| Formula | Method | Remark | Result |
|---|---|---|---|
| film of Pd4Se(100) [P-42_1c] on CaZn2P2(10-11) [P-3m1] | r²SCAN+rVV10 | this method failed a lab check: work of separation | W_sep 2.16 J/m^2 |
| film of Ta2C(0001) [P-3m1] on LiPd(10-10) [P-6m2], fit 4 | r²SCAN+rVV10 | - | W_sep 4.38 J/m^2; shortest interatomic distance across the interface 2.61 Å; contact potential difference Φ(Ta2C) − Φ(LiPd) 0.480 eV |
| film of YSF(0001) [P6_3/mmc] on GaAs(111)A [F-43m], fit 3 | r²SCAN+rVV10 | - | W_sep 0.659 J/m^2; shortest interatomic distance across the interface 2.05 Å; interfacial dipole shift 0.262 eV |
| Pbcn FeAl3Si2(001) on I41/amd Mo2N(001) | r²SCAN+rVV10 | - | W_sep 3.70 J/m^2; shortest interatomic distance across the interface 2.65 Å; contact potential difference Φ(FeAl3Si2) − Φ(Mo2N) 0.91 eV |
| P63/m PrBr3(10-10) on P-3m1 CaMg2N2(0001) | r²SCAN+rVV10 | - | W_sep 0.237 J/m^2; shortest interatomic distance across the interface 2.83 Å; interfacial dipole shift 0.393 eV |
| film of RbErS2(0001) [R-3m] on PbClF(001) [P4/nmm] | r²SCAN+rVV10 | - | W_sep 0.184 J/m^2; shortest interatomic distance across the interface 3.46 Å; interfacial dipole shift -1.95 eV |
| film of TiSi2(111) [Fddd] on Zr3GeO8(103) [I-42m] | r²SCAN+rVV10 | this method failed a lab check: work of separation | W_sep 1.78 J/m^2 |
| film of NbSe2(0001) [P6_3/mmc] on Pd20Te7(10-11) [R-3] | r²SCAN+rVV10 | - | W_sep 1.13 J/m^2; shortest interatomic distance across the interface 2.43 Å; contact potential difference Φ(NbSe2) − Φ(Pd20Te7) 0.83 eV |
| Pnma Mg2SiO4(010) on P63/m Ca5P3O12F(10-11) | r²SCAN+rVV10 | - | W_sep 1.36 J/m^2; shortest interatomic distance across the interface 1.96 Å; interfacial dipole shift 0.569 eV |
| film of ZnAs(010) [Pbca] on Cu2GeSe3(010) [Cc] | r²SCAN+rVV10 | - | W_sep 0.72 J/m^2; shortest interatomic distance across the interface 2.34 Å; interfacial dipole shift -0.45 eV |
| Au(111) on Si-ended W5Si3(110) (W5Si3 structure) | r²SCAN+rVV10 | - | W_sep 2.30 J/m^2; work of adhesion Wad (at most 2γ_metal) 2.30 J/m^2; θc 29 °; separation between the metal and substrate slabs 1.72 Å |
| film of FeCo(110) [Pm-3m] on BaH2(100) [Pnma] | r²SCAN+rVV10 | this method failed a lab check: work of separation | W_sep 1.82 J/m^2 |
| I41/amd Sn(100) on R-3m YOF(0001) | r²SCAN+rVV10 | this method failed a lab check: work of separation | W_sep 0.32 J/m^2 |
| film of GaAs(110) [F-43m] on LaScO3(100) [Pnma] | r²SCAN+rVV10 | - | W_sep 1.35 J/m^2; shortest interatomic distance across the interface 1.94 Å; interfacial dipole shift 1.41 eV |
| film of ZnIn2Se4(100) [I-4] on Cu2CdSnS4(001) [I-42m] | r²SCAN+rVV10 | - | W_sep 0.307 J/m^2; shortest interatomic distance across the interface 2.48 Å; interfacial dipole shift -0.486 eV |
| film of PdGe(111) [Pnma] on PtTe2(0001) [P-3m1] | r²SCAN+rVV10 | - | W_sep 1.08 J/m^2; shortest interatomic distance across the interface 2.60 Å; contact potential difference Φ(PdGe) − Φ(PtTe2) 0.173 eV |
| film of BaSiN2(010) [Cmce] on LaAlO3(110) [Pm-3m] | r²SCAN+rVV10 | - | W_sep 0.52 J/m^2; shortest interatomic distance across the interface 2.79 Å; interfacial dipole shift -1.16 eV |
| film of PdTe(0001) [P6_3/mmc] on B6As(0001) [R-3m] | r²SCAN+rVV10 | this method failed a lab check: work of separation | W_sep 2.02 J/m^2 |
| film of Si2CN4(100) [Aea2] on ZnAl2S4(100) [Fd-3m] | r²SCAN+rVV10 | - | W_sep 1.22 J/m^2; shortest interatomic distance across the interface 1.84 Å; interfacial dipole shift -0.619 eV |
| film of AgYTe2(101) [P-42_1m] on BAsO4(100) [I-4], fit 2 | r²SCAN+rVV10 | - | W_sep 0.862 J/m^2; shortest interatomic distance across the interface 2.15 Å; interfacial dipole shift -0.825 eV |
| In(101) on ZnO(11−20) (wurtzite structure) | r²SCAN+rVV10 | this method failed a lab check: a work of adhesion's change between two substrates | W_sep 0.95 J/m^2; work of adhesion Wad (at most 2γ_metal) 0.95 J/m^2; θc 33 ° |
| film of Cu2ZnGeS4(001) [I-42m] on BaSnF6(10-10) [R-3] | r²SCAN+rVV10 | - | W_sep 0.29 J/m^2; shortest interatomic distance across the interface 2.30 Å; interfacial dipole shift 0.30 eV |
| film of TiAl3(001) [I4/mmm] on Ga2O3(100) [C2/m] | r²SCAN+rVV10 | this method failed a lab check: work of separation | W_sep 1.20 J/m^2 |
| film of CoAl(110) [Pm-3m] on Ca3SiO(100) [Pnma] | r²SCAN+rVV10 | this method failed a lab check: work of separation | W_sep 1.45 J/m^2 |